According to HSE06+D3, AsClTe (P3m1, #156) has a lattice constant a of 3.877 Å, a lattice constant c of 6.175 Å, a density of 4.917 g/cm³ and a mean distance to the nearest neighbour of 2.745 Å.
At the r2SCAN+rVV10 with HSE06 band edges level, SrBi2Ta2O9(110) [Cmc21] contacted by MoP(0001) [P-6m2] (remark: this method failed a lab check: a barrier's change between two metals on one substrate) shows an electron barrier of 0.94 eV and a hole barrier of 2.79 eV.